DFT results

Within r²SCAN, cubic Ca-La-Cu compound CaLaCu2 [Fm-3m] is found to have a unit-cell volume (16 atoms) of 368.3 Å³. orthorhombic AlCdSbTe [Pca21] was studied in r²SCAN, where its unit-cell volume equals 512.6 Å³ and its number of formula units Z equals 4. Within r²SCAN, orthorhombic Mg-Pd-Zn compound Mg3PdZn2 [Cmmm] is found to have a unit-cell volume (Z = 2) of 199.9 Å³ and a volume per atom of 16.66 Å³. tetragonal yttrium titanium silicide (YTiSi) [P4/nmm] was studied in HSE06, where its unit-cell volume equals 122.6 Å³ and its number of formula units Z equals 2. Within HSE06, K2InBiCl6 [R3] is found to have a unit-cell volume (hexagonal axes, Z = 3) of 1048 Å³. Within PET-OMAD-S (machine-learned potential), Mg2PbZnTe4 [Cm] is found to have a unit-cell volume of 517.1 Å³, a number of formula units Z of 2 and a volume per atom of 32.32 Å³. Within r²SCAN, cubic barium cobalt molybdenum oxide (Ba2CoMoO6) [Fm-3m] is found to have a unit-cell volume of 527.2 Å³ and a number of atoms in the cell of 40. Within MACE-MPA-0 (machine-learned potential), orthorhombic vanadium chromium germanide (V3Cr3Ge2) [Pmm2] is found to have a unit-cell volume of 100.2 Å³, a number of atoms in the cell of 8 and a volume per atom of 12.52 Å³. Within SevenNet-l3i5 (machine-learned potential), rhombohedral terbium boride (Tb2B) [R-3m] (remark: doubtful: it relaxed to a cell whose proportions differ from the given one's by over 8%) is found to have a unit-cell volume (hexagonal axes, 9 atoms) of 225.0 Å³ and a volume per atom of 25.00 Å³. hexagonal scandium titanium oxide (Sc3TiO6) [P-62m] was studied in r²SCAN, where its unit-cell volume equals 141.6 Å³, its number of formula units Z equals 1 and its volume per atom equals 14.16 Å³. Within r²SCAN, V5WMo2 [Pbam] is found to have a unit-cell volume (Z = 2) of 227.5 Å³. Within r²SCAN+U+rVV10, tetragonal Fe2TlOCl5 [P4/mbm] is found to have a unit-cell volume of 401.6 Å³, a number of atoms in the cell of 18 and a volume per atom of 22.31 Å³. monoclinic SnTeS4 [C2/m] was studied in r²SCAN+D3(BJ), where its unit-cell volume (12 atoms) equals 287.0 Å³. monoclinic SrCaTe2O6 [P21/m] was studied in r²SCAN, where its unit-cell volume equals 324.6 Å³, its number of formula units Z equals 2 and its volume per atom equals 16.23 Å³. trigonal titanium molybdenum carbide (TiMoC) [P3m1] was studied in PET-OMAD-S (machine-learned potential), where its unit-cell volume equals 36.82 Å³ and its number of formula units Z equals 1. Within SevenNet-0 (machine-learned potential), tetragonal Ti-Mn-Fe-Pd compound Ti4Mn2FePd [I-4m2] is found to have a unit-cell volume of 438.0 Å³, a number of formula units Z of 4 and a volume per atom of 13.69 Å³. monoclinic Zn3MgSSeTe2 [Pm] was studied in AM05, where its unit-cell volume (8 atoms) equals 208.6 Å³ and its volume per atom equals 26.08 Å³. Within PET-OMat-S (machine-learned potential), tetragonal Sc-Au-Al-In compound Sc6Au4AlIn [I4/mmm] is found to have a unit-cell volume (24 atoms) of 485.9 Å³. cubic Li-Mg-Hg-Cd compound LiMgHgCd [F-43m] was studied in r²SCAN, where its unit-cell volume (16 atoms) equals 307.2 Å³ and its volume per atom equals 19.20 Å³. tetragonal Hg-Sn-Bi compound HgSnBi2 [I-42d] was studied in r²SCAN, where its unit-cell volume (16 atoms) equals 616.7 Å³. monoclinic Sr2Ag2LiNaS4 [Cm] was studied in BEEF-vdW, where its unit-cell volume equals 464.0 Å³ and its number of formula units Z equals 2. Within r²SCAN, orthorhombic Ta-Nb-Sn compound TaNbSn [Pnma] is found to have a unit-cell volume (Z = 4) of 227.9 Å³. Within r²SCAN, tetragonal strontium lithium palladium antimonide (Sr2LiPd4Sb3) [P-4m2] is found to have a unit-cell volume of 224.1 Å³ and a number of atoms in the cell of 10. trigonal Al3Ga3Sb5P [P3m1] was studied in PBEsol, where its unit-cell volume (12 atoms) equals 333.5 Å³. Within r²SCAN, tetragonal Sc2La2Ge2N [I4/mmm] is found to have a unit-cell volume of 310.5 Å³ and a number of formula units Z of 2. hexagonal copper carbodiimide [P63/mmc] was studied in PBEsol, where its unit-cell volume equals 79.17 Å³ and its number of formula units Z equals 2. rhombohedral bismuth selenide (Bi16Se3) [R-3m] was studied in optB88-vdW, where its unit-cell volume (hexagonal axes, Z = 3) equals 1989 Å³. monoclinic calcium peroxide [C2/c] was studied in r²SCAN, where its unit-cell volume (12 atoms) equals 151.8 Å³. Within HISS, rhombohedral Pd-Cu compound PdCu [R-3m] is found to have a unit-cell volume (hexagonal axes) of 81.05 Å³, a number of formula units Z of 3 and a volume per atom of 13.51 Å³. Within r²SCAN, cubic Li-Rh-In compound LiRhIn2 [Fm-3m] is found to have a unit-cell volume of 269.9 Å³ and a number of formula units Z of 4. Within vdW-DF2, half-Heusler hafnium nickel tin is found to have a unit-cell volume (12 atoms) of 245.5 Å³. Within r²SCAN, orthorhombic cobalt nickel arsenide (Co2NiAs) [Cmcm] is found to have a unit-cell volume (16 atoms) of 192.5 Å³.